Crystal & Symmetry & Method & Result \\
\hline
C$_8$H$_{11}$N$_3$O$_3$S & P$\bar{1}$, no. 2 & r2SCAN+rVV10 shifted to the HSE06 gap & refractive index (589 nm, 38° from c) 1.57; refractive index n at 27° from [100] (λ = 589 nm) 1.78; refractive index at 589 nm for light polarized at 55° to b 1.81 \\
WMo$_2$Te$_4$Se$_2$ & P$\bar{6}$m2, no. 187 & r2SCAN+rVV10 shifted to the HSE06 gap & n$_o$(589 nm) 4.90; index of refraction along c at a wavelength of 589 nm 3.61 \\
CsSrBr$_2$Cl & P4/mmm, no. 123 & r2SCAN+rVV10 shifted to the HSE06 gap & n$_o$(589 nm) 1.68; index of refraction along c at a wavelength of 589 nm 1.67 \\
K$_3$PmY$_2$Se$_6$ & C2/m, no. 12 & r2SCAN+rVV10 shifted to the HSE06 gap & refractive index n for 589 nm light polarised normal to (001) 2.30; refractive index along the b axis at 589 nm 2.47; real part of the refractive index for E ∥ a at 589 nm 2.47 \\
Ca$_5$SiO$_4$(AsO$_4$)$_2$ & P2$_1$2$_1$2$_1$, no. 19 & r2SCAN shifted to the HSE06 gap & real part of the refractive index for E ∥ a at 589 nm 1.71; refractive index along the b axis at 589 nm 1.71; index of refraction along c at a wavelength of 589 nm 1.72 \\
Rb$_3$KAu$_6$S$_5$ & P31m, no. 157 & r2SCAN+rVV10 shifted to the HSE06 gap & n$_o$(589 nm) 2.42; index of refraction along c at a wavelength of 589 nm 2.21 \\
MnB$_2$S$_4$O$_{16}$ & P2$_1$/c, no. 14 & r2SCAN+U shifted to the HSE06 gap & refractive index n at 47° from [100] (λ = 589 nm) 1.58; refractive index along the b axis at 589 nm 1.59; refractive index (589 nm, 18° from c) 1.61 \\
SrBi6O4(PO4)4 & P-1 & r2SCAN shifted to the HSE06 gap & refractive index at 589 nm for light polarized at 31° to b 2.02; refractive index (589 nm, 61° from c) 2.07; refractive index (589 nm, 33° from c) 2.07 \\